DFT results

RuTa2O7F (Cmmm) by harmonic phonons (r2SCAN, with PBEsol+U's Born charges) → r2SCAN first phonon gap ω_top/ω_bottom (no gap = 1) 1, ZPVE (r²SCAN) 70.3 meV atom⁻¹, S_vib(298 K, r2SCAN) 204 J/(mol K), harmonic heat capacity C_V at 298 K (r2SCAN) 205 J/(mol K)
Ba2HfTiO6 (Fm-3m) by r2SCAN+rVV10, harmonic → r2SCAN first phonon gap ω_top/ω_bottom (no gap = 1) 1.34, ZPVE (r²SCAN) 56.0 meV atom⁻¹, S_vib(298 K, r2SCAN) 229 J/(mol K)
monoclinic Hf₂Te (C2/m, No. 12) by r2SCAN, harmonic → r2SCAN first phonon gap ω_top/ω_bottom (no gap = 1) 1, ZPVE (r²SCAN) 21.7 meV atom⁻¹, S_vib(298 K, r2SCAN) 123.6 J/(mol K)
trigonal In₂Pt₂Sc (P3̄m1, No. 164) by r2SCAN, harmonic → r2SCAN first phonon gap ω_top/ω_bottom (no gap = 1) 1.11, ZPVE (r²SCAN) 23.8 meV atom⁻¹, S_vib(298 K, r2SCAN) 200.0 J/(mol K)